First-principles data

According to r2SCAN meta-GGA, WOsCs2O8 [I-42m] has a density of 4.89 g/cm^3 and an E_coh per atom of 5.07 eV per atom. At the GGA-PBE level, GdLiSiO4 [I-4] shows a density of 5.27 g/cm^3 and an E_coh per atom of 6.08 eV per atom. At the r2SCAN+D4 level, SiI2ClF5 [Cm] shows a density of 3.13 g/cm^3. According to GGA-PBE, WNiO4 [P42/m] has a density of 3.66 g/cm^3, an energy relative to the most stable decomposition products of 111 meV atom⁻¹ and an E_coh per atom of 5.89 eV per atom. According to GGA-PBE, FeLi2S2 [P2/m] has a density of 2.76 g/cm^3, an energy relative to the most stable decomposition products of 106 meV atom⁻¹ and an E_coh per atom of 3.77 eV per atom. At the r2SCAN+rVV10 level, CuI3 [Cm] shows a density of 5.47 g/cm^3. At the r2SCAN meta-GGA level, Zr3LiN4 [I4/mmm] shows a density of 6.05 g/cm^3, an energy relative to the most stable decomposition products of 15 meV atom⁻¹, an E_coh per atom of 6.48 eV per atom and a total DOS at the Fermi energy of 0.14 per eV per atom. According to r2SCAN+rVV10, TlGeAsTe [Pmn21] has a density of 6.88 g/cm^3, an energy relative to the most stable decomposition products of 95 meV atom⁻¹ and an E_coh per atom of 3.09 eV per atom. According to r2SCAN+rVV10, SnMgF4 [P-1] has a density of 4.68 g/cm^3 and an E_coh per atom of 4.61 eV per atom. According to GGA-PBE, WO2I2 [C2/c] has a density of 5.77 g/cm^3, an energy relative to the most stable decomposition products of -40 meV atom⁻¹, an E_coh per atom of 4.71 eV per atom and a total DOS at the Fermi energy of 0.15 per eV per atom. In the lab, WO2I2 (monoclinic) shows a density of 6.39 g/cm³ (298 K). According to r2SCAN meta-GGA, Zn2Sr [P4332] has a density of 4.81 g/cm^3, an energy relative to the most stable decomposition products of 12 meV atom⁻¹, an E_coh per atom of 1.81 eV per atom and a total DOS at the Fermi energy of 0.41 per eV per atom. At the r2SCAN+rVV10 level, ZnRa2As2 [Ibam] shows a density of 6.85 g/cm^3, an energy relative to the most stable decomposition products of -56 meV atom⁻¹ and an E_coh per atom of 3.28 eV per atom. At the r2SCAN+rVV10 level, AlLiK2P2 [Ibam] shows a density of 2.13 g/cm^3 and an E_coh per atom of 3.18 eV per atom. At the r2SCAN meta-GGA level, Cr2SrAs2 [I4/mmm] shows a density of 5.43 g/cm^3, an E_coh per atom of 3.61 eV per atom and a total DOS at the Fermi energy of 0.51 per eV per atom. At the r2SCAN+rVV10 level, PdSeS [Cm] shows a density of 6.21 g/cm^3, an energy relative to the most stable decomposition products of 50 meV atom⁻¹, an E_coh per atom of 3.69 eV per atom and a total DOS at the Fermi energy of 0.08 per eV per atom. According to GGA-PBE, Sr4RbGe5 [Cmcm] has a density of 4.30 g/cm^3, an energy relative to the most stable decomposition products of 24 meV atom⁻¹, an E_coh per atom of 3.10 eV per atom and a total DOS at the Fermi energy of 0.35 per eV per atom. At the r2SCAN+D3 level, Br [I4/mmm] shows a density of 4.66 g/cm^3, an energy relative to the most stable decomposition products of 217 meV atom⁻¹ and a total DOS at the Fermi energy of 0.42 per eV per atom. As measured, Br2 (orthorhombic, Cmce) has a density of 4.2 g/cm³ (0 K). According to GGA-PBEsol, Ti4C3N [Pm-3m] has a density of 5.156 g/cm^3, a mean NN distance of 2.134 Å, an a-axis length of 4.269 Å, an average distance from C to its 6 nearest neighbors of 2.134 Å and an average distance from N to its 6 nearest neighbors of 2.134 Å. According to r2SCAN+rVV10, UCuBa2O6 [I4/m] has a density of 7.63 g/cm^3, an energy relative to the most stable decomposition products of -2 meV atom⁻¹ and an E_coh per atom of 6.06 eV per atom. According to r2SCAN meta-GGA, AgNO3 [R-3c] has a density of 4.340 g/cm^3, a mean NN distance of 1.499 Å, an a-axis length of 5.155 Å and a ⟨dNN⟩ (Ag site, 6-fold coordination) of 2.435 Å. In experiments on it, a = 5.168, c = 16.903 Å (calcite type, 423 K). In experiments on AgNO3 (orthorhombic, Pbca), the density is 4.35 g/cm³. According to r2SCAN meta-GGA, NiMn(PO4)2 [C2/m] has a density of 4.12 g/cm^3 and an energy relative to the most stable decomposition products of 14 meV atom⁻¹. According to r2SCAN+U, GaFeZnO4 [Imma] has a density of 5.73 g/cm^3 and an energy relative to the most stable decomposition products of 6 meV atom⁻¹. According to r2SCAN meta-GGA, ZnSr6H12Br2 [P-3] has a density of 3.97 g/cm^3 and an E_coh per atom of 2.86 eV per atom. At the r2SCAN+rVV10 level, KAgCl3 [C2/m] shows a density of 3.35 g/cm^3, an energy relative to the most stable decomposition products of -25 meV atom⁻¹, an E_coh per atom of 2.93 eV per atom and a total DOS at the Fermi energy of 0.21 per eV per atom. According to r2SCAN+rVV10, ZnPtK2 [P-3m1] has a density of 4.48 g/cm^3, an energy relative to the most stable decomposition products of 206 meV atom⁻¹, an E_coh per atom of 2.52 eV per atom and a total DOS at the Fermi energy of 0.27 per eV per atom. At the r2SCAN+D4 level, CuC4N3 [Pmn21] shows a density of 2.16 g/cm^3 and an energy relative to the most stable decomposition products of 483 meV atom⁻¹. According to r2SCAN+rVV10, TiLi2F6 [P-31m] has a density of 3.28 g/cm^3, an energy relative to the most stable decomposition products of -62 meV atom⁻¹ and an E_coh per atom of 5.04 eV per atom. At the r2SCAN+rVV10 level, SrRa2I6 [P-3m1] shows a density of 5.09 g/cm^3, an energy relative to the most stable decomposition products of 49 meV atom⁻¹ and an E_coh per atom of 3.54 eV per atom. At the r2SCAN+rVV10 level, Au2BaNaSb2 [P-3m1] shows a density of 8.06 g/cm^3, an E_coh per atom of 3.45 eV per atom and a total DOS at the Fermi energy of 0.47 per eV per atom. According to GGA-PBEsol, AuAg [P4/mmm] has a density of 15.12 g/cm^3, a mean NN distance of 2.850 Å, an average distance from Au to its 12 nearest neighbors of 2.872 Å and an average distance from Ag to its 12 nearest neighbors of 2.872 Å. At the r2SCAN meta-GGA level, TlReO4 [I41/a] shows a density of 6.89 g/cm^3, an energy relative to the most stable decomposition products of -171 meV atom⁻¹ and an E_coh per atom of 5.16 eV per atom. In experiments on TlReO4 (phase not stated), the density is 6.89 g/cm³. At the r2SCAN+rVV10 level, LaK3P6 [R-3c] shows a density of 2.76 g/cm^3, an energy relative to the most stable decomposition products of 129 meV atom⁻¹ and an E_coh per atom of 3.50 eV per atom.